Calculated properties

With r²SCAN+rVV10, we obtain for Pd₃B(001) on top of Cu₂S(100) (remark: this method failed a lab check: work of separation) a work per unit area to separate the interface into two free surfaces of 1.54 J/m2. Calculations on MgK₆O₄ [P6₃mc, No. 186] with r2SCAN meta-GGA yield an ωLO,max of 516 cm-1. With r²SCAN+rVV10, we obtain for C2/m Ga2O3(100) on P42/mnm SnO2(101) a reversible work per unit area to separate the interface into two free surfaces of 1.56 J/m2, a d_min across the interface of 1.87 Å and an interface dipole of -0.57 eV. Calculations on Zn₄CdS₂Se₃ [R3m, No. 160] with Stillinger-Weber (force field) yield a frequency of the lowest Γ-point optical mode (negative values denote imaginary frequencies) of 48.56 cm-1. Calculations on Ru₄V₃Ti [Im3̄m, No. 229] with DFT (PBEsol) yield an E_f of -0.34 eV per atom. When MgO (Fm-3m) is measured, the thermal conductivity is 37.7 W/(m K) (298 K). With HSE06 hybrid DFT, we obtain for MgO [Fm3̄m, No. 225] (temperature: 300) a HSE06 lattice thermal conductivity κ_lat in the c direction at room temperature from the phonon Boltzmann equation of 54.30 W m-1 K-1. With HSE06 hybrid DFT, we obtain for HfAl₂O₅ [Cmcm, No. 63] a high-frequency dielectric constant ε∞ of 3.22, a real part of the refractive index of 1.79, an optical birefringence of 0.067, a reflectance R (hν < Eg) of 0.081 and an αe of 8.97 Å³ per formula unit. Calculations on a-Zn₀.₅Sn₀.₃₈Ga₀.₁₂O₁.₄₄ with r²SCAN+rVV10 (remark: a learned potential made the glass; this method failed its lab check; its conductivities tend to be low) yield a κAF(600 K) of 0.949 W m-1 K-1. With r2SCAN meta-GGA, we obtain for In₄Pd₃RhBa₂ [P4̄m2, No. 115] a shortest Pd–In distance of 2.69 Å, a shortest Rh–In distance of 2.69 Å and a shortest Ba–Rh distance of 3.49 Å. With r²SCAN+U, we obtain for gillespite II (FeBaSi₄O₁₀) (at T = 300 K) a cubic-to-harmonic force ratio in percent at classical thermal displacements of 13. With HISS, we obtain for NiAg₂GeSe₄ [I4̄, No. 82] (alternating spin-up and spin-down (110) planes) (remark: doubtful) an E − E(FM start) of -1.53 meV per Ni atom. With r2SCAN meta-GGA, we obtain for LiAgSn2S4 [Fmm2] a shortest Li–S distance of 2.44 Å, a shortest Sn–S distance of 2.54 Å and a shortest Ag–S distance of 2.59 Å. With r2SCAN meta-GGA, we obtain for Ga₃Pt₄HfCa₂ [P4̄m2, No. 115] a σ_abs/V for a small spherical nanoparticle in water at λ = 400–700 nm of 22 μm²/μm³ and a σ_abs/V for a small spherical nanoparticle in water at λ = 700–1350 nm of 5.7 μm²/μm³. With r2SCAN meta-GGA, we obtain for GaPd₆Hf [P4/mmm, No. 123] a volume per atom of 15.3 Å³/atom. Calculations on free holes in Ag₂SrGeSe₄ [I222, No. 23] with r²SCAN + SOC (remark: The undoped crystal's own electrons and holes change the coefficient by 10 μV/K or more up to 10¹⁹ per cm³ at 600 K and up to 10¹⁹ at 900 K, and the second set's often at heavier doping and lower temperature too. Those values hang on the gap, and on giving electrons and holes the same relaxation time. r2SCAN usually makes a gap too narrow. HSE06 gives these bands a gap of 0.73 eV) yield a Seebeck coefficient S at T = 600 K and doping concentration 1e+18 cm⁻³ of 100 μV/K, a Seebeck coefficient S at T = 600 K and doping concentration 1e+19 cm⁻³ of 249 μV/K and a Seebeck coefficient S at T = 600 K and doping concentration 1e+20 cm⁻³ of 105 μV/K. With DFT (PBEsol), we obtain for FePt3Ni12 [P4/mmm] a crystallographic density Dx of 12.25 g/cc, an average nearest-neighbor distance ⟨dNN⟩ of 2.499 Å, an a-axis length of 3.575 Å, a length of lattice vector c of 14.27 Å and an average distance from the Pt site to its 12 nearest neighbors of 2.543 Å.